Computed values

Within LDA, cadmium monoxide (CdO) (P4₂/mnm, #136) is found to have a volume of the conventional unit cell of 131.3 Å³ and a number of atoms in the cell of 8.